formula & symmetry & functional & average volume per atom [A^3/atom] \\
\hline
NaLiZnO2 & P3m1 & DFT-PBEsol & 10.8 \\